Ga$_{2}$Mn in #123
functional: r²SCAN
average Mn vibrational frequency ω$_{av}$: 232 cm^-1
average Ga vibrational frequency ω$_{av}$: 149 cm^-1

Cu$_{2}$SiTe$_{3}$ in #44
functional: r²SCAN+rVV10
average volume per atom: 25.6 Å³ per atom

Cu$_{3}$La$_{2}$Sr$_{2}$O$_{10}$ in #139
functional: r²SCAN
magnetization M: 0.00 μB/atom

ordered Ge$_{0.25}$Si$_{0.75}$ in #115, negative charge carriers (e⁻)
functional: r²SCAN + spin-orbit coupling
remark: The undoped crystal's own electrons and holes change the coefficient by 10 μV/K or more up to 10¹⁸ per cm³ at 600 K and up to 10¹⁹ at 900 K, and the second set's often at heavier doping and lower temperature too. Those values hang on the gap, and on giving electrons and holes the same relaxation time. r2SCAN usually makes a gap too narrow. HSE06 gives these bands a gap of 0.89 eV
maximum S²σ/τ at 300 K: 8.4 ×10¹⁰ W/(m K² s)
maximum S²σ/τ at 600 K: 33 ×10¹⁰ W/(m K² s)
maximum S²σ/τ at 900 K: 73 ×10¹⁰ W/(m K² s)

CsSr2AtO6 in R3
functional: r²SCAN
distance to the convex hull: 53 meV/atom
ρ: 5.40 g cm⁻³
formation energy with SOC: -1.622 eV atom⁻¹

PtLaAs in #109
functional: HSE06
calculated band gap with SOC: 0.00 eV

ordered Cs$_{0.5}$Na$_{0.5}$PbBr$_{3}$ in #146, neutral Pb vacancy (V$_{Pb}$) (site 2 of 2), 40-atom supercell
functional: r²SCAN
remark: doubtful: the result may have an error that comes from the set-up or the analysis
mean outward relaxation of the nearest neighbours around the defect: 0.028 Å

ordered SrRuGe$_{0.5}$Si$_{0.5}$ in #99
functional: r²SCAN
incompressibility: 36 GPa

RuTc$_{3}$Sc$_{2}$(11$\bar{2}$1) surface in #194
functional: r²SCAN
specific surface energy: 2.50 J m⁻²

ordered Pb$_{2}$ZnSe$_{1.5}$Te$_{1.5}$ in #8
functional: AM05
calculated direct gap E$_{g}$,dir: 0.464 eV

CoRh$_{2}$Mo$_{3}$ in #187, P = 4 GPa
functional: mBEEF
calculated band gap E$_{g}$: 0.00 eV

MgAl in Cmcm
functional: PBEsol
bulk resistivity at room temperature: 5.6 micro-ohm cm
lab value: MgAl (phase not stated): resistivity 38 μΩ cm

Cu$_{3}$Sr$_{2}$O$_{4}$Br$_{2}$ in #139
functional: r²SCAN+U
electron occupation of the 3d subshell per copper atom: 9.2
occupied Cu 3d band centre relative to the VBM: -4.12 eV
electron occupation of the 2p subshell per oxygen atom: 5.3
occupied O 2p band centre relative to the VBM: -3.25 eV
electron occupation of the 4p subshell per bromine atom: 5.7
occupied Br 4p band centre relative to the VBM: -2.89 eV

C$_{15}$H$_{14}$ClN$_{5}$O$_{4}$ in #15
functional: HSE06
calculated band gap E$_{g}$: 3.44 eV

non-crystalline Hf$_{18.4}$Zr$_{16.3}$O$_{56.8}$N$_{8.5}$
functional: r²SCAN
remark: a learned potential made the glass
static relative permittivity ε$_{r}$: 22.882

ZrCu$_{2}$F$_{8}$ in #97
functional: SevenNet-l3i5 (machine-learned potential)
average volume per atom: 13.7 Å³ per atom